First-principles data

r2SCAN meta-GGA run on Ti6C5 (C2/m), dilute Ga solute finished: heat of solution of Ga = 2.50 eV, heat of solution of Ga at saturation = 3.55 eV, change of volume by one atom of Ga = 11.9 Å³